[MACE-MPA-0 (machine-learned potential)] Sn3GeO8 (space group Pmm2, no. 25): volume of the conventional unit cell = 284.6 Å³, number of formula units Z = 2, volume per atom = 11.86 Å³
[rigid-ion Morse (force field)] MgZnO2 (space group Pmmn): volume of the unit cell = 74.30 Å³, number of formula units Z = 2
[SevenNet-l3i5 (machine-learned potential)] Mo4Cr3WMn4In4 (space group P-43m, no. 215): cell volume (Z = 1) = 256.1 Å³
[rev-vdW-DF2] HfSeS (space group P3m1, no. 156): cell volume V (3 atoms) = 70.53 Å³, volume per atom = 23.51 Å³